Simulation summary

Pb5CdS6 (space group P-3m1, no. 164) by DFT-HSE06 => theoretical VBM–CBM gap 1.0 eV
NiAs-type NiTe by DFT-HSE06 => theoretical VBM–CBM gap 0.0 eV
WIn8 (space group I4/mmm, no. 139) by r2SCAN+SOC => theoretical VBM–CBM gap 0.0 eV
Ta2Re2Se5Te3 (space group P3m1, no. 156) by GAM => theoretical VBM–CBM gap 0.0 eV